[hybrid DFT (HSE06)] MoSe3SBr in P-1: calculated band gap = 1.87 eV
[DFT (r2SCAN)] Ta4TiCN4 in P3m1: density of states within about 0.2 eV of the Fermi level = 0.311 states/eV per atom, spin polarisation near the Fermi level = 22.38 %, largest spin moment on one atom = 0.432 μB
[hybrid DFT (HSE06)] C6H15Cu6NS5 in P-1, no. 2: calculated band gap = 2.51 eV
[DFT (r2SCAN)] La2YGaC (lanthanum yttrium gallium carbide) in P4/mmm, no. 123: field gradient Vzz (La) = -32.1 ×10²¹ V/m², field gradient's asymmetry (La) = 0.12, quadrupole coupling size (La) = 160 MHz, highest NQR line (La) = 34.2 MHz, field gradient Vzz (Y) = -26.3 ×10²¹ V/m², field gradient's asymmetry (Y) = 0.00
[PET-MAD-S 1.6 (machine-learned potential)] TiCuB (titanium copper boride) in P-3m1, no. 164, +3% biaxial (0001) strain at constant perpendicular cell length: energy relative to the unstrained cell = 21.34 meV/atom, mean in-plane stress, positive in tension = 9.307 GPa
[r²SCAN with spin–orbit coupling] RbNaOsO4 (rubidium sodium osmium oxide) in I-4, no. 82: valence spin splitting = 36 meV, conduction spin splitting = 36 meV, conduction spin splitting coefficient α = 0.20 eV Å
[DFT (r2SCAN)] Cs2PtSSe in Imm2, neutral Pt vacancy, 35-atom cell, from the pure elements: defect formation energy = 2.63 eV
[SevenNet-0 (machine-learned potential)] La-Zn-In compound La4Zn2In in R-3m, no. 166 (remark: without LO-TO splitting): top optical phonon = 103 cm⁻¹